Calculated properties

cubic Nb₄Fe₃RuSb₄ (P4̄3m, No. 215) / DFT-PBEsol (remark: doubtful) / mean electronic relative permittivity: 23.84 / long-wavelength refractive index (mean over directions): 4.882
cubic Pt₇Ag (Fm3̄m, No. 225) / PBEsol with the coupling to phonons / Sommerfeld coefficient γ: 34.91 mJ/(mol K²)
trigonal TeSe (P3₂21, No. 154) / r²SCAN+D4 / volume: 31.0 Å³ per atom
hexagonal ReGa₂ (P6₃/mmc, No. 194) / DFT (LDA) / volume: 15.6 Å³ per atom
K2PdP2 (Cmcm) / r²SCAN+rVV10 / density: 3.41 g/cm³ / energy above competing phases: 198 meV/atom / cohesive energy: 3.10 eV/atom / states at Fermi level: 0.53 per eV per atom [expt.: density 3.142 g/cm³ (K2PdAs2 type, X-ray)]
hexagonal WC (P6̄m2, No. 187), +2% isotropic strain within the (0001) plane / DFT-PBE (remark: without LO-TO splitting) / top optical phonon: 578 cm⁻¹
3C-SiC (F4̄3m, No. 216), under uniaxial strain of -1% in the [001] direction / GW (G0W0 from PBE) / calculated smallest direct gap: 5.610 eV [expt.: unstrained SiC (3C, F-43m): smallest direct gap 6.0 eV (298 K)]
rhombohedral Ba₂TiO₃(TeO₃) (R3m, No. 160) / r²SCANh / calculated band gap: 3.44 eV
cubic NiAg₃ (Pm3̄m, No. 221) / DFT-PBE / volume: 16.0 Å³ per atom
cubic RbAlO₂ (Fd3̄m, No. 227) / DFT-r2SCAN / energy of formation: -2.77 eV per atom
NiAs-type ScTe / DFT-r2SCAN / volume: 25.7 Å³ per atom
trigonal PbHg₂F₆ (P3̄m1, No. 164) / DFT-HSE06 / calculated least direct gap: 3.87 eV